## GaBN<sub>2</sub> (#115)
GGA-PBEsol results
remark: doubtful: the cell and its end members may not have kept one structure
energy of mixing from BN and GaN in the F-43m structure: 327.5 meV/atom